First-principles data

ZrTi₄Ir₅ intermetallic (P4/mmm, tetragonal) was studied in r2SCAN, where its maximum ρλ over the transport axes equals 12.8 ×10⁻¹⁶ Ω m². Within r2SCAN, YPaGe₂O₈ (I4̄m2, tetragonal) is found to have an electron effective mass along c of 16 m_e. Within r2SCAN with HSE06 band edges, H-terminated diamond (001) covered by PtCoO₂ (remark: this method failed its lab check) is found to have a φBn of 4.89 eV and a φBp of 0.40 eV. a film of ZrS₂ (0001) on HfS₂ (0001) was studied in r2SCAN+rVV10, where its work of separation per unit area equals 0.317 J/m2, its shortest interatomic distance across the interface equals 3.61 Å and its dipole-induced potential shift at the interface equals 0.0651 eV. magnesium zirconium nitride (MgZr₃N) (Pm3̄m, cubic) was studied in r2SCAN (remark: without LO-TO splitting), where its highest phonon wavenumber at q = 0 (without LO–TO splitting) equals 517 cm^-1. copper hafnium telluride (Cu₂HfTe₃) (C2/m, monoclinic) was studied in HSE06 with spin–orbit coupling, where its ratio of electrical conductivity to relaxation time at 300 K without doping equals 0.00073 ×10¹⁸ per Ω m s, its ratio of electrical conductivity to relaxation time at 600 K without doping equals 0.096 ×10¹⁸ per Ω m s and its ratio of electrical conductivity to relaxation time at 900 K without doping equals 0.60 ×10¹⁸ per Ω m s. The (010) surface of Mg3S2Se (Cc) (18.3 Å film) was studied in LDA, where its computed electronic band gap equals 2.77 eV. CsGe₂I₆ (Fm3̄m, cubic) was studied in r2SCAN, where its volume equals 43.7 A^3/atom. Within r2SCAN+rVV10 shifted to the HSE06 gap, potassium thallium sulfide (K₂Tl₂S₃) (C2/m, monoclinic) is found to have a principal refractive index at 589 nm (axis inclined 55° to c) of 2.05, a 589 nm refractive index along an indicatrix axis inclined at 34° to a of 2.33 and a real part of the refractive index for E ∥ b at 589 nm of 2.46. Within r2SCAN, Si (001) covered by WSi₂, with C segregated at the interface is found to have an interfacial energy of 1.70 J/m2. cesium cerium telluride (CsCeTe₄) (P4/nbm, tetragonal) was studied in r2SCAN+rVV10, where its shortest Te–Te distance equals 2.80 Å, its shortest Ce–Te distance equals 3.29 Å and its shortest Cs–Te distance equals 3.92 Å. NaHgSb (P4/nmm) was studied in LDA, where its computed electronic band gap equals 0.00 eV. Within r2SCAN+rVV10, Ag (111) on MoB₂ (011̄2) is found to have an interface separation energy of 2.32 J/m2, a Wad (capped at 2γ_metal) of 2.32 J/m2, a contact angle of 29 ° and an interfacial spacing d of 1.95 Å. Negative charge carriers (e⁻) in ilmenite-type magnesium metastannate was studied in r2SCAN with spin–orbit coupling, where its thermoelectric power (TEP) at 600 K with doping of 1e+18 per cubic centimetre equals -438 μV/K, its thermoelectric power (TEP) at 600 K with doping of 1e+19 per cubic centimetre equals -245 μV/K and its thermoelectric power (TEP) at 600 K with doping of 1e+20 per cubic centimetre equals -88 μV/K. Within r2SCAN+rVV10, C₃H₉AlCl₂OSi (P2₁/c, monoclinic) is found to have an E_above_hull of 16 meV/atom, an energy of cohesion of 4.20 eV per atom and a density ρ of 1.44 g/cm3. Al₇P₂As₃Sb₂ (R3m, rhombohedral) ((101̄0) plane strained biaxially by -3%) was studied in PBE0-1/3, where its computed electronic band gap equals 1.65 eV.